YBiSe$_{3}$ (space group R3m), absolute temperature 600 K by r²SCAN+rVV10 -> median group speed of heat-carrying modes in the direction of best heat conduction 1.3 km s⁻¹, κ-weighted median phonon lifetime for transport along the most conductive direction 7.7 ps
Sc$_{2}$Se$_{3}$ (space group Immm), absolute temperature 300 K by DFT-r2SCAN -> median group velocity of heat-carrying phonons along the direction of lowest thermal conductivity 1.9 km s⁻¹, median τ of heat-carrying phonons along the direction of lowest κ 36 ps